Simulation summary

Compound	Symmetry	Case	Theory	Remark	Result
AgGa₂LiTe₄	I4̄, No. 82	-	PET-OMat-S (machine-learned potential)	-	lowest optical phonon at the zone centre (negative if imaginary) 36.58 cm⁻¹
ZrGeO4	C2/m	-	DFT (r2SCAN)	-	lowest optical phonon at the zone centre (negative if imaginary) 85.78 cm⁻¹
H₆IrLa	R3̄m, No. 166	+2.4% biaxial strain in the (11-20) plane, other dimensions held	DFT (PBEsol)	-	lowest optical phonon at the zone centre (negative if imaginary) 58.68 cm⁻¹; mean electronic relative permittivity 7.120; long-wavelength refractive index (mean over directions) 2.668
Fe₃NbRu₃Ta₂Ti₃	Cmm2, No. 35	-	PET-OMat-S (machine-learned potential)	-	lowest optical phonon at the zone centre (negative if imaginary) 107.5 cm⁻¹
Al2Tl2SSe3	P3m1	-	DFT (r2SCAN)	-	lowest optical phonon at the zone centre (negative if imaginary) 30.96 cm⁻¹
Al₂CuMnPt₂Ti₂	P4̄m2, No. 115	-	MACE-MPA-0 (machine-learned potential)	-	lowest optical phonon at the zone centre (negative if imaginary) 56.35 cm⁻¹
In₂P₂Sr	R3̄m, No. 166	-	PET-OMat-S (machine-learned potential)	-	lowest optical phonon at the zone centre (negative if imaginary) 52.46 cm⁻¹
La₂MgNZn	P4/mmm, No. 123	at 1.5 GPa	DFT (PBEsol)	-	lowest optical phonon at the zone centre (negative if imaginary) 50.10 cm⁻¹
Cu₂MgSrZn₂	P3̄m1, No. 164	-	DFT (r2SCAN)	-	lowest optical phonon at the zone centre (negative if imaginary) 83.29 cm⁻¹
Nb2Fe	P-3m1	on the lattice of Nb2Ru	hybrid DFT (HSE06)	doubtful	lowest optical phonon at the zone centre (negative if imaginary) 116.3 cm⁻¹
CdLi₂Se₄Si	I4̄, No. 82	-0.8% uniaxial strain along [100]	DFT (r2SCAN)	-	lowest optical phonon at the zone centre (negative if imaginary) 58.96 cm⁻¹
RuV₄W	Cmmm, No. 65	-	DFT (PBEsol)	-	lowest optical phonon at the zone centre (negative if imaginary) 180.9 cm⁻¹
Cd₅SSe₃Te	R3m, No. 160	at 2 GPa	DFT (PBEsol)	-	lowest optical phonon at the zone centre (negative if imaginary) 18.90 cm⁻¹
CoCu₅Ni₂	I4/mmm, No. 139	-	EAM (force field)	-	lowest optical phonon at the zone centre (negative if imaginary) 134.6 cm⁻¹
AlNbRhRu	I4̄m2, No. 119	-	hybrid DFT (HSE06)	-	lowest optical phonon at the zone centre (negative if imaginary) 160.6 cm⁻¹
SnPbCd2SeTe3	Pm	-	DFT (PBEsol)	-	lowest optical phonon at the zone centre (negative if imaginary) 26.32 cm⁻¹